Computed values

| compound | symmetry | theory | remark | result |
|---|---|---|---|---|
| Hf-Zr-Co compound HfZr₅Co₆ | Immm, orthorhombic | DFT (r2SCAN) | - | net moment 5.86 μB/formula unit |
| cubic rubidium niobate | - | DFT (PBEsol) | - | net magnetic moment 0.00 μB/formula unit |
| ZnBe2Si3N6 | Cm | DFT (r2SCAN) | - | total spin moment 0.00 μB per formula unit |
| TmIn3 | Pm-3m | DFT (r2SCAN) | 4f moments left out | magnetic moment per formula unit 0.00 μB |